DFT results

Compound & Symmetry & Functional & Result \\
\hline
magnesium gold antimonide MgAuSb & F-43m & HSEsol & volume of the unit cell 264.0 Å³; number of formula units Z 4 \\
hafnium titanium oxide HfTi$_{3}$O$_{8}$ & C2/m & r2SCAN & unit-cell volume 262.2 Å³; number of formula units Z 2 \\
Sc-Pt-Cu compound ScPt$_{2}$Cu & I4/mmm & rev-vdW-DF2 & unit-cell volume 122.5 Å³; number of atoms in the cell 8; volume per atom 15.31 Å³ \\
strontium aluminum germanide Sr$_{2}$Al$_{2}$Ge$_{3}$ & C2/m & r2SCAN & unit cell volume 702.0 Å³; number of atoms in the cell 28; volume per atom 25.07 Å³ \\
lanthanum zinc vanadium oxide La$_{2}$ZnVO$_{6}$ & R-3 & r2SCAN & cell volume V (hexagonal axes) 360.9 Å³; number of formula units Z 3 \\
Sc-Rh-Pt-Sn compound ScRhPtSn & I-4m2 & rev-vdW-DF2 & volume of the conventional unit cell 138.3 Å³; number of atoms in the cell 8 \\
ordered MgSe$_{0.5}$Te$_{0.5}$ & R3m & r2SCAN & cell volume (hexagonal axes) 358.6 Å³; number of atoms in the cell 12 \\
B2 TiCo & - & r2SCAN & unit-cell volume 26.69 Å³; number of formula units Z 1 \\
ordered HgSe$_{0.5}$S$_{0.5}$ & P-4m2 & rSCAN & conventional cell volume (4 atoms) 111.8 Å³; volume per atom 27.94 Å³ \\
tetragonal La3AuN3 & No. 123 & r2SCAN & unit cell volume 129.2 Å³; number of atoms in the cell 7 \\
indium telluride In$_{5}$Te & P-3m1 & r2SCAN+rVV10 & volume of the unit cell 169.7 Å³; number of formula units Z 1 \\
Mg$_{3}$Zn$_{3}$S$_{2}$Se$_{2}$Te$_{2}$ & C2 & WC & unit cell volume (24 atoms) 612.8 Å³ \\